Computed values

formula & space group & system & theory & remark & result & measured \\
\hline
BiSnTe$_2$ & R-3m, no. 166 & - & r2SCAN+rVV10 & - & crystal density 7.58 g/cm³; energy relative to competing phases 116 meV per atom; atomization energy per atom 2.90 eV/atom; D(E$_F$) 0.53 per eV per atom & - \\
Ru$_2$NiPt$_8$Au & Pmm2, no. 25 & (1,1) superlattice & DFT-PBEsol & - & crystal density 19.08 g/cm³; average nearest-neighbor distance 2.678 Å; lattice parameter a 2.723 Å; b-axis length 4.528 Å; unit-cell parameter c 14.24 Å; average distance from Ni to its 12 nearest neighbors 2.701 Å & - \\
amorphous Zr50Al28Hf16Nb6 oxide & - & - & r2SCAN+rVV10 & a learned potential made the glass & volumetric mass density 5.69 g/cm³ & - \\
TeSe3O8 & C2 & - & DFT (r2SCAN) & - & crystal density 4.693 g/cm³; average nearest-neighbor distance 1.726 Å; lattice parameter a 7.035 Å; b-axis length 6.874 Å; unit-cell parameter c 7.211 Å; β (conventional cell) 92.14 ° & - \\
cubic diamond (carbon) & - & (110) in-plane biaxial strain of +1.2% & DFT (r2SCAN) & - & crystal density 3.448 g/cm³; average nearest-neighbor distance 1.548 Å; minimum first-shell coordination distance d$_{min}$ of C 1.548 Å; maximum first-shell bond length around carbon 1.561 Å; relative change in the (110) interplanar spacing -0.137 % & unstrained C (diamond, Fd-3m): density = 3.52 g/cm³ (natural) \\
L10 CuAu & P4/mmm & - & DFT (r2SCAN) & - & crystal density 14.89 g/cm³; energy relative to competing phases -7 meV per atom; atomization energy per atom 3.71 eV/atom; D(E$_F$) 0.28 per eV per atom & CuAu (tetra-auricupride, P4/mmm): density = 15.03 g/cm³ \\
glassy Sb$_8$Se$_{92}$ & - & - & r2SCAN+rVV10 & - & mass per unit volume 4.383 g/cm³; tensile modulus 12.080 GPa; bond length (mean) 2.426 Å & - \\
Fe$_{13}$Zn$_3$ & Pm-3m, no. 221 & - & DFT (r2SCAN) & - & crystal density 8.01 g/cm³; energy relative to competing phases 30 meV per atom; atomization energy per atom 4.04 eV/atom; D(E$_F$) 0.42 per eV per atom & - \\
CsSe3S3 & P-1 & - & r2SCAN+rVV10 & - & crystal density 3.61 g/cm³; energy relative to competing phases 66 meV per atom; atomization energy per atom 2.91 eV/atom & - \\
FrCuUSe3 & Cmcm & - & r2SCAN+rVV10 & - & crystal density 7.10 g/cm³; E$_{form}$ (SOC) -1.319 eV/atom & - \\
a-Sn$_{0.63}$Zn$_{0.37}$O$_{x}$ & - & - & r2SCAN+rVV10 & a learned potential made the glass & mass per unit volume 6.304 g/cm³; tensile modulus 117.119 GPa; average cation coordination 5.355; bond length (mean) 2.049 Å; formation energy -1.707 eV/atom & - \\
glassy Zr$_{0.5}$Ti$_{0.33}$W$_{0.17}$O$_{2.17}$ & - & - & r2SCAN+rVV10 & a learned potential made the glass & volumetric mass density 5.34 g/cm³ & - \\
HfZr$_4$In & P4/mmm, no. 123 & - & DFT-PBEsol & - & crystal density 8.296 g/cm³; average nearest-neighbor distance 3.118 Å; lattice parameter a 3.119 Å; unit-cell parameter c 13.54 Å; average distance from the In site to its 12 nearest neighbors 3.147 Å & - \\
Mn6ZnB6 & Cmmm, orthorhombic & - & DFT-PBEsol & - & crystal density 7.01 g/cm³; energy relative to competing phases 37 meV per atom; D(E$_F$) 0.55 per eV per atom & - \\
Re$_3$Ga & Fm-3m, no. 225 & - & DFT (r2SCAN) & - & crystal density 17.95 g/cm³; average nearest-neighbor distance 2.663 Å; lattice parameter a 6.149 Å; average distance from the Re site to its 8 nearest neighbors 2.663 Å & - \\
V$_2$Ni$_3$Zn & P4/mmm, no. 123 & - & DFT (r2SCAN) & - & crystal density 8.182 g/cm³; average nearest-neighbor distance 2.530 Å; lattice parameter a 2.549 Å; unit-cell parameter c 10.72 Å; average distance from the Ni site to its 12 nearest neighbors 2.542 Å & - \\
LiTiRhPb & F-43m & - & DFT (r2SCAN) & - & crystal density 9.438 g/cm³; average nearest-neighbor distance 2.752 Å; lattice parameter a 6.356 Å; average distance from the Ti site to its 8 nearest neighbors 2.752 Å & - \\
CuTi(PO$_4$)$_2$ & P1, no. 1 & - & DFT (r2SCAN) & - & crystal density 3.47 g/cm³ & - \\
Tl$_{15}$Sr$_{16}$AuBr$_{32}$Cl$_{16}$ & P1, no. 1 & - & r2SCAN+rVV10 & - & crystal density 4.87 g/cm³; energy relative to competing phases 66 meV per atom; atomization energy per atom 3.66 eV/atom & - \\
ScCo$_3$SiC & P6/mmm, no. 191 & - & DFT (r2SCAN) & - & crystal density 6.57 g/cm³; energy relative to competing phases 40 meV per atom; atomization energy per atom 5.49 eV/atom; D(E$_F$) 0.26 per eV per atom & - \\
glassy Si$_{0.74}$B$_{0.18}$Li$_{0.08}$O$_{1.79}$ & - & - & r2SCAN+rVV10 & a learned potential made the glass & mass per unit volume 2.225 g/cm³; tensile modulus 60.629 GPa; average cation coordination 3.816; bond length (mean) 1.617 Å; formation energy -2.865 eV/atom & - \\
GeTe2 & P-3m1 & - & DFT (r2SCAN) & - & crystal density 6.576 g/cm³; average nearest-neighbor distance 2.907 Å; lattice parameter a 4.162 Å; average distance from the Ge site to its 6 nearest neighbors 2.907 Å & - \\
glassy Si$_{13}$Te$_{87}$ & - & - & r2SCAN+rVV10 & a learned potential made the glass & mass per unit volume 5.252 g/cm³; tensile modulus 19.210 GPa; average CN 2.397; bond length (mean) 2.711 Å; formation energy 0.083 eV/atom & - \\
Sc$_{10}$Mg$_5$B$_{12}$F$_3$ & P31m, no. 157 & - & DFT (r2SCAN) & - & crystal density 3.03 g/cm³; energy relative to competing phases 64 meV per atom; atomization energy per atom 5.25 eV/atom; D(E$_F$) 0.48 per eV per atom & - \\